Simulation summary

At the r²SCAN+U+rVV10 level, Fe2OCl4 (space group C2/m) shows a conventional cell volume of 285.9 Å³, a number of formula units Z of 2 and a volume per atom of 20.42 Å³. According to DFT (PBEsol), ordered Sr0.5Ca0.5ScAsO (space group Pm) (remark: doubtful: it relaxed to a cell whose proportions differ from the given one's by over 8%) has a conventional cell volume of 170.2 Å³ and a number of atoms in the cell of 8. At the r2SCAN meta-GGA level, VMoC (space group I-4m2) shows a conventional cell volume of 141.8 Å³ and a number of atoms in the cell of 12. According to r2SCAN meta-GGA, Co3GeNi2Si4 (space group Amm2) has a conventional cell volume of 218.5 Å³ and a number of atoms in the cell of 20. At the r2SCAN meta-GGA level, CuHf4Se4S4 (space group F-43m) shows a conventional cell volume of 1216 Å³ and a number of formula units Z of 4. At the r2SCAN meta-GGA level, Mg2PtZn (space group I-4m2) shows a conventional cell volume of 127.3 Å³, a number of formula units Z of 2 and a volume per atom of 15.91 Å³. At the r2SCAN meta-GGA level, C2S4Sc3Zr3 (space group R3m) shows a conventional cell volume (hexagonal axes, Z = 3) of 583.9 Å³. At the DFT (PBEsol) level, Mg4N3O3Ti2 (space group P-3m1) shows a conventional cell volume of 113.3 Å³ and a number of atoms in the cell of 12. At the r2SCAN meta-GGA level, H3IrY (space group Cmcm) shows a conventional cell volume of 202.4 Å³ and a number of formula units Z of 4. According to HSE06 hybrid DFT, alpha-Cd3P2 (space group P42/nmc) has a conventional cell volume of 957.2 Å³, a number of formula units Z of 8 and a volume per atom of 23.93 Å³. At the HSE06 hybrid DFT level, SrMgBiH (space group P4/nmm) shows a conventional cell volume (Z = 2) of 193.0 Å³. According to SevenNet-l3i5 (machine-learned potential), ordered Ga0.2Al0.8P0.4Sb0.6 (space group R3m) has a conventional cell volume (hexagonal axes) of 776.9 Å³ and a number of atoms in the cell of 30. According to DFT-LDA, LiMg3 (space group Fm-3m) has a conventional cell volume of 326.9 Å³ and a number of atoms in the cell of 16. At the r2SCAN meta-GGA level, HfTaAlC (space group P-6m2) shows a conventional cell volume (8 atoms) of 121.9 Å³. According to r2SCAN meta-GGA, In6LaSc5 (space group Immm) has a conventional cell volume (24 atoms) of 570.2 Å³ and a volume per atom of 23.76 Å³. According to DFT (PBEsol), Ru (space group Fm-3m) has a conventional cell volume of 53.47 Å³ and a number of atoms in the cell of 4. According to SevenNet-l3i5 (machine-learned potential), O3SiSn (space group Cmcm) has a conventional cell volume (20 atoms) of 241.8 Å³. At the AM05 level, Be2SeSO2 (space group R3m) shows a conventional cell volume (hexagonal axes, Z = 3) of 213.4 Å³. At the DFT (PBEsol) level, MgTe2Zn (space group R3m) shows a conventional cell volume (hexagonal axes) of 366.9 Å³ and a number of formula units Z of 3. At the r2SCAN meta-GGA level, GaLiSiTe4 (space group I-4) shows a conventional cell volume of 434.3 Å³ and a number of atoms in the cell of 14. According to DFT-LDA, BaO6PbTi2 (space group I4mm) has a conventional cell volume of 243.0 Å³ and a number of atoms in the cell of 20. At the rev-vdW-DF2 level, Sn2BiSb3Te8 (space group Pm) shows a conventional cell volume (14 atoms) of 462.6 Å³ and a volume per atom of 33.04 Å³. According to DFT (PBE), Al2Mo3V3 (space group Pmm2) has a conventional cell volume of 118.1 Å³, a number of formula units Z of 1 and a volume per atom of 14.76 Å³. According to r²SCAN+rVV10, PbBi2Se4 (space group R-3m) has a conventional cell volume (hexagonal axes, Z = 3) of 608.8 Å³.